DFT results

| Compound | Space group | Theory | Computed least direct gap [eV] | Computed band gap with spin-orbit coupling [eV] |
|---|---|---|---|---|
| BaP | Pbca | HSE06 | 1.32 | 1.20 |